DFT results

| formula | symmetry | functional | resistivity at 300 K of a square wire 8 nm wide in r2SCAN [μΩ cm] |
|---|---|---|---|
| Ti4GeB4N | R3m, #160 | r2SCAN meta-GGA | 33.9 |